ordered Cd0.25Zn0.75O (space group P3m1, trigonal), p-type conduction / HSE06 + spin-orbit coupling / thermopower at 300 K for a doping level of 1e+18 cm⁻³: 667 μV K⁻¹ / thermopower at 300 K for a doping level of 1e+19 cm⁻³: 469 μV K⁻¹ / thermopower at 300 K for a doping level of 1e+20 cm⁻³: 271 μV K⁻¹ / thermopower at 300 K for a doping level of 1e+21 cm⁻³: 82 μV K⁻¹
post-aragonite BaCO3, electron carriers / HSE06 + spin-orbit coupling / thermopower at 300 K for a doping level of 1e+18 cm⁻³: -750 μV K⁻¹ / thermopower at 300 K for a doping level of 1e+19 cm⁻³: -552 μV K⁻¹ / thermopower at 300 K for a doping level of 1e+20 cm⁻³: -356 μV K⁻¹ / thermopower at 300 K for a doping level of 1e+21 cm⁻³: -173 μV K⁻¹
BaSrGeO4 (space group P212121, orthorhombic), p-type conduction / r²SCAN + spin-orbit coupling (remark: The holes are so heavy that they may hop rather than move in bands, which the calculation assumes) / thermopower at 300 K for a doping level of 1e+18 cm⁻³: 744 μV K⁻¹ / thermopower at 300 K for a doping level of 1e+19 cm⁻³: 546 μV K⁻¹ / thermopower at 300 K for a doping level of 1e+20 cm⁻³: 348 μV K⁻¹ / thermopower at 300 K for a doping level of 1e+21 cm⁻³: 156 μV K⁻¹
ZnIr2S4 (space group Fd-3m, cubic), electron carriers / r²SCAN + spin-orbit coupling (remark: The undoped crystal's own electrons and holes change the coefficient by 10 μV/K or more up to 10¹⁸ per cm³ at 900 K, and the second set's often at heavier doping and lower temperature too. Those values hang on the gap, and on giving electrons and holes the same relaxation time. r2SCAN usually makes a gap too narrow. HSE06 gives these bands a gap of 2.13 eV) / thermopower at 300 K for a doping level of 1e+18 cm⁻³: -577 μV K⁻¹ / thermopower at 300 K for a doping level of 1e+19 cm⁻³: -380 μV K⁻¹ / thermopower at 300 K for a doping level of 1e+20 cm⁻³: -196 μV K⁻¹ / thermopower at 300 K for a doping level of 1e+21 cm⁻³: -79 μV K⁻¹